Computed values

Sc2Zr5In [Amm2, orthorhombic] / r2SCAN meta-GGA / states at the Fermi level per eV per atom of its element (Sc 3d) 0.94 / states at the Fermi level per eV per atom of its element (Zr 4d) 1.17 / states at the Fermi level per eV per atom of its element (In 5s) 0.038 / states at the Fermi level per eV per atom of its element (In 5p) 0.32